{"compound": "RbInS2", "space_group": "I4/mcm", "method": "r²SCAN and r²SCAN+rVV10", "highest LO frequency of the IR-active modes [1/cm]": 326}
{"compound": "K2MnNb6Cl18", "space_group": "R-3", "method": "r²SCAN+U and HSE06", "highest LO frequency of the IR-active modes [1/cm]": 350}
{"compound": "CoSb2-type IrN2", "method": "r²SCAN", "highest LO frequency of the IR-active modes [1/cm]": 860}
{"compound": "KFeCl4", "space_group": "Pnna", "method": "r²SCAN+U+rVV10 and HSE06", "highest LO frequency of the IR-active modes [1/cm]": 408}